We ran DFT (r2SCAN) on KAuI$_2$ (#194) and found that its cell volume (Z = 2) is 438.7 Å³. We ran r2SCAN+rVV10 on BiSbTe$_2$ (#156) and found that its conventional cell volume is 412.3 Å³, its number of atoms in the cell is 12 and its volume per atom is 34.36 Å³. We ran MS-B86bl on Hf$_3$TiN (#221) and found that its unit-cell volume (5 atoms) is 86.83 Å³. When ZnHg3Se4 (Amm2) is calculated with DFT (r2SCAN), the volume of the unit cell is 443.4 Å³ and the number of formula units Z is 2. When Li3Al3SbAsTe2Br2 (Pmm2) is calculated with r2SCAN+rVV10, the conventional cell volume is 319.2 Å³, the number of atoms in the cell is 12 and the volume per atom is 26.60 Å³. We ran r2SCAN+D4 on Al$_2$Te$_5$ (#87) and found that its unit-cell volume (14 atoms) is 449.7 Å³. When Mg$_2$RuSi$_2$ (#12) is calculated with DFT (r2SCAN), the unit cell volume is 335.4 Å³ and the number of atoms in the cell is 20. When KNaZnCdBiSb (#156) is calculated with DFT (LDA), the unit-cell volume is 164.0 Å³, the number of atoms in the cell is 6 and the volume per atom is 27.33 Å³. We ran DFT (PBEsol) on HfSn3O8 (Pmmm) and found that its unit cell volume (Z = 1) is 147.3 Å³. We ran PET-OMat-S+D3(BJ) (machine-learned potential) on Bi$_2$P$_2$Te$_4$IBr$_3$ (#8) and found that its unit cell volume is 750.5 Å³ and its number of formula units Z is 2. We ran PET-OMat-S (machine-learned potential) on Pt$_4$GeSi$_3$ (#6) and found that its cell volume is 125.6 Å³ and its number of atoms in the cell is 8. We ran DFT (r2SCAN) on ScPd$_4$Au$_5$ (#2) and found that its unit cell volume is 165.4 Å³, its number of formula units Z is 1 and its volume per atom is 16.54 Å³. We ran DFT (r2SCAN) on zinc-blende BeTe and found that its conventional cell volume is 181.1 Å³, its number of formula units Z is 4 and its volume per atom is 22.64 Å³. We ran rev-vdW-DF2 on WMoS$_3$Se (#156) and found that its cell volume is 111.6 Å³, its number of formula units Z is 1 and its volume per atom is 18.60 Å³. We ran DFT (r2SCAN) on Ca$_2$ZnS$_3$ (#164) and found that its volume of the unit cell is 124.2 Å³ and its number of formula units Z is 1. We ran SevenNet-l3i5 (machine-learned potential) on NbWMo$_4$ (#65) and found that its unit cell volume is 195.5 Å³, its number of atoms in the cell is 12 and its volume per atom is 16.29 Å³.